r2SCAN+U+rVV10 predicts that CoSn2O6 (P-3m1) has an atomic volume of 11.9 Å³/atom. r²SCAN gives SrYMg2Au4 (R-3m) a C11 of 111 GPa, a C12 of 57.5 GPa, a C13 of 43.9 GPa, a C33 of 65.1 GPa, a C44 of 27.2 GPa and a C14 of -4.4 GPa. r²SCAN predicts that HoMoO4F (P2_1/c, monoclinic) has a highest polar longitudinal optical phonon frequency of 996 cm⁻¹. r²SCAN predicts that Pd5Zn2Al (Pbam, orthorhombic) has an imaginary part of the interband dielectric function at 3 eV of 9.0 and an imaginary part of the interband dielectric function at 5 eV of 5.0. r2SCAN+rVV10 gives Ba2YS3 (P-3m1) an ε_1 at 633 nm of 1.3 and an imaginary part of the dielectric function at 633 nm of 0.55. PBE0 predicts that a complex of substitutional Sn on the Hf site and substitutional Mg on the Hf site in monoclinic hafnium(IV) oxide (P2_1/c, monoclinic) (remark: the host may rearrange around Mg_Hf–Sn_Hf(+1); a lower state of Mg_Hf–Sn_Hf(+1) may be missing) has a transition level ε(+/0) measured from the VBM of 1.00 eV. rev-vdW-DF2 predicts that As4SO7 (P-1) (at 3 GPa) has an atomic volume of 14.3 Å³/atom. DD-RSH-CAM predicts that substitutional Sn on the In site in Li2In2SiSe6 (Cc, monoclinic) (crystallographic site 4a located at 0.02, 0.4, 0.31) has a transition level ε(+/0) measured from the VBM of 2.09 eV, a transition level ε(+/0) measured down from the CBM of 0.91 eV, a transition level ε(0/-) measured from the VBM of 2.21 eV and a transition level ε(0/-) measured down from the CBM of 0.78 eV. r²SCAN gives the (02-1) CuZn3InS5 surface (P1, triclinic) (top layer CuZn3InS4, then S, from the bulk band edges) a surface ionization potential (IP) of 5.51 eV. LDA gives substitutional P on the C site in Mo3Al2C (P4_132, cubic) (1 in every 4 substituted) a D(E) averaged from about 0.4 eV below to about 0.4 eV above E_F of 0.684 states/eV per atom. r2SCAN shifted to the HSE06 gap predicts that Ba2GeF8 (C2/m) has a direct absorption edge (α = 1 μm⁻¹) of 8.78 eV, a calculated offset of the absorption onset above the band gap of 0.29 eV, a direct absorption edge (α = 10 μm⁻¹) of 9.45 eV, a direct-transition absorption coefficient α(589 nm) of 0.00 per μm and an ideal solar cell efficiency for a 0.5 μm thick absorber with direct absorption only of 0.0 %. r2SCAN+rVV10 with HSE06 band edges gives substitutional N on the Te site in defect chalcopyrite CdAl2Te4 (I-4, tetragonal) (remark: further charges may be stable) a number of unpaired electrons (q = 0) of 1 and a number of unpaired electrons (q = -1) of 0.00. r²SCAN gives LaNi3Ga4 (P4/mmm, tetragonal) an average Bader volume per La atom of 21.0 Å3, an average Bader volume per Ni atom of 15.7 Å3 and an average Bader volume per Ga atom of 15.6 Å3. GGA-PBEsol predicts that Sc2SeS (P63/mmc) has a wavenumber of the lowest-lying optical phonon at the Brillouin zone centre (negative if imaginary) of 106.1 cm⁻¹, a phonon-limited in-plane resistivity ρ_ab at room temperature of 27.50 μΩ cm, a phonon-induced electrical resistivity in the c direction at room temperature of 65.91 μΩ cm, an electron-phonon coupling constant λ of 0.229 and a 300 K electron mean free path of 10.03 nm. r²SCAN gives CaSiTeO6 (P312, trigonal) a conduction-band density-of-states effective mass of 0.59 m0, an effective conduction band density of states (300 K) of 1.1e+19 cm⁻³, a splitting between the lowest and second-lowest conduction bands of 3.84 eV, a hole effective mass of 6.9 m0, a hole DOS effective mass of 14 m0 and an effective density of states in the valence band at room temperature of 1.3e+21 cm⁻³. r²SCAN gives ScHf2Ru4Al (R-3m) an avg. Im ε_inter for λ from 800 to 2500 nm of 32. r²SCAN gives Ag5Sb3 (Cmmm) an imaginary part of the interband dielectric function at 0.5 eV of 76, an imaginary part of the interband dielectric function at 0.75 eV of 50, an imaginary part of the interband dielectric function at 1 eV of 49, an imaginary part of the interband dielectric function at 1.25 eV of 44, an imaginary part of the interband dielectric function at 1.5 eV of 31 and an imaginary part of the interband dielectric function at 2 eV of 18. r2SCAN+SOC predicts that CrSnF4 (C2/c, monoclinic) has an orbital moment μ_L of Cr for b-axis magnetisation of -0.017 μ_B. GGA-PBEsol gives the (100) ErTiSi surface (P4/nmm, tetragonal) (t_film = 4.0 Å) a D(E) averaged from about 0.2 eV below to about 0.2 eV above E_F of 3.294 states/eV per atom, a spin polarisation near the Fermi level of -61.57 % and a maximum local spin moment of 2.453 μ_B. MACE-MPA-0 (machine-learned potential) predicts that the (001) surface of Sc5Ga2N7 (C2/m) (13.7 Å film) has a surface energy σ of 1.83 J m⁻². r2SCAN+rVV10 predicts that InAlSe3 (Cmc2_1, orthorhombic) (T = 600 K) has a κ_ph of 1.5 W m-1 K-1, a lattice contribution to thermal conductivity in the isotopically pure limit of 1.5 W m-1 K-1, a polycrystalline lattice thermal conductivity (100 nm grain size) of 1.1 W m-1 K-1, a thermal diffusivity due to phonons of 0.93 mm²/s, a C_V of 1.58 MJ/(m³ K) and a mode-heat-capacity-weighted average anharmonic linewidth as a percentage of frequency of 4.7. CHGNet 0.3.0 (machine-learned potential) gives CsRb2RhO4 (I-4m2) (-3% uniaxial strain along [001]) an E(ε) − E(0) of 1.208 meV/atom and a uniaxial normal stress (compression negative) of -0.521 GPa. r2SCAN+SOC predicts that holes in LaNb7O12 (P2_1/c, monoclinic) (remark: The undoped crystal's own electrons and holes change the coefficient by 10 μV/K or more up to 10¹⁹ per cm³ at 600 K and up to 10²⁰ at 900 K, and the second set's often at heavier doping and lower temperature too. Those values hang on the gap, and on giving electrons and holes the same relaxation time. r2SCAN usually makes a gap too narrow. In the DFT code and without spin-orbit coupling, HSE06 gives these bands a gap of 1.21 eV) has a Seebeck coefficient S at room temperature and doping concentration 1e+18 cm⁻³ of 589 uV/K, a Seebeck coefficient S at room temperature and doping concentration 1e+19 cm⁻³ of 392 uV/K, a Seebeck coefficient S at room temperature and doping concentration 1e+20 cm⁻³ of 206 uV/K and a Seebeck coefficient S at room temperature and doping concentration 1e+21 cm⁻³ of 35 uV/K. r²SCAN gives KRaSiO3(OH) (P21) an energy above the convex hull of 25 meV/atom, a crystal binding energy relative to isolated atoms of 5.10 eV per atom, a mass per unit volume of 4.67 g/cc and a formation energy per atom including spin-orbit coupling of -2.517 eV per atom. HSE gives H at an interstitial site in tilasite (CaMg(AsO4)F) a transition level ε(+/-) measured from the VBM of 4.45 eV and a transition level ε(+/-) measured down from the CBM of 1.86 eV. r²SCAN gives BaNi2Si2 (I4/mmm, tetragonal) a V_zz at the Ba nucleus of -10.4 ×10²¹ V/m², a (V_xx − V_yy)/V_zz at the Ba site of 0.00, an absolute value of the nuclear quadrupole coupling constant of barium of 59.3 MHz, a highest NQR transition frequency for Ba of 29.6 MHz, a V_zz at the Ni nucleus of 0.92 ×10²¹ V/m² and a (V_xx − V_yy)/V_zz at the Ni site of 0.00. r2SCAN with HSE06 band edges gives H at an interstitial site in Ca2PtSnO6 (P2_1/c, monoclinic) an emission linewidth at room temperature for hole capture by the 0 charge state of 0.59 eV. r²SCAN gives Sc5ZrIn2 (Pbam, orthorhombic) a saturation magnetization of 0.28 T and a spin polarization at E_F of 44 %. HSEsol predicts that TiNbMoCu5 (P4/mmm, tetragonal) has an atomic volume of 13.2 Å³/atom. r²SCAN predicts that GdPdZn (P-62m) has a ΔE_f of -0.71 eV per atom. r²SCAN predicts that UPt4Cd (F-43m, cubic) (remark: not the ground state) has a net magnetization of 0.36 μB per atom. r²SCAN predicts that Co3ZnAl2 (P4/mmm, tetragonal) has a Drude plasma frequency of 3.86 eV, a root-mean-square Fermi velocity of 4.46 ×10⁵ m/s, a ρ·λ of 15.6 ×10⁻¹⁶ Ω m², a minimum plasma energy ħω_p of 3.18 eV, a plasma frequency along the direction where it is highest of 4.16 eV and a ρλ along the most favorable axis of 13.4 ×10⁻¹⁶ Ω m².